Computed values

We ran r2SCAN with HSE06 band edges on a Ca-on-Ti antisite in Ca4N4Ti (P-1) (remark: further charges may be stable) and found that its PL band width W(300 K) for electron capture by the -1 state is 0.39 eV.
We ran r2SCAN+rVV10 on CaCd3Cl8 (R-3m) and found that its convex hull distance ΔE_hull is 16 meV/atom, its E_coh is 3.15 eV per atom and its ρ_calc is 3.61 g cm⁻³.
We ran HSE06 on a defect pair of N in an interstitial position and a Si-on-C antisite in 4H-CSi (remark: Si_C–N_i(0) is lower with its parts further apart; Si_C–N_i can rearrange into a lower defect) and found that its metastable (+/0) level relative to the valence band maximum is 2.31 eV, its metastable (+/0) level's depth below the conduction band minimum is 0.83 eV, its metastable (0/−) level relative to the valence band maximum is 2.28 eV and its metastable (0/−) level's depth below the conduction band minimum is 0.86 eV.
We ran HISS on L12 TiIr3 (Pm-3m) (at 8 GPa) and found that its DOS within ~0.2 eV of EF is 0.400 states/eV per atom and its average band velocity magnitude at EF is 6.358 10⁵ m/s.
When ordered Hf0.75Ti0.25O2 (P-1) is calculated with r2SCAN, the static k value is 23.5.
Measurements on AlN (P63mc) find a band gap of 6.0 eV (direct). We ran DD-RSH-CAM on AlN (P3m1) and found that its theoretical band gap is 5.15 eV.
When the (01-12) surface of 3R-CuO2Rh (terminated by O over CuRh) is calculated with r2SCAN, the perpendicular relaxation of the outermost oxygen atoms away from the slab's central plane is -0.11 angstrom.
We ran r2SCAN shifted to the HSE06 gap on La2S5Sn (Pbam) and found that its theoretical absorption onset energy minus bandgap is 0.18 eV, its direct absorption edge (α = 10 μm⁻¹) is 2.37 eV, its α_direct at λ = 589 nm is 7.5 per μm and its theoretical maximum power conversion efficiency of a 0.5 μm thick solar cell from direct absorption is 16.0 %.
When Cu4HfZn5 (P4/mmm) is calculated with r2SCAN, the ε′(633 nm) is -13 and the optical dielectric constant (imaginary part, 633 nm) is 6.1.
When CuSc2SbO6 (R3) is calculated with r2SCAN, the average volume of copper atoms by Bader partitioning is 13.1 Å^3, the average volume of scandium atoms by Bader partitioning is 8.6 Å^3, the average volume of antimony atoms by Bader partitioning is 9.1 Å^3 and the average volume of oxygen atoms by Bader partitioning is 13.4 Å^3.
We ran r2SCAN on IrTe2 (Pa-3) and found that its iridium 5d occupation number per atom is 8.0, its occupied Ir 5d band center relative to the Fermi level is -3.52 eV, its tellurium 5s occupation number per atom is 1.8, its occupied Te 5s band center relative to the Fermi level is -12.68 eV, its tellurium 5p occupation number per atom is 4.0 and its occupied Te 5p band center relative to the Fermi level is -4.69 eV.
When AuBaCaSb (F-43m) is calculated with WC, the K0 is 43 GPa.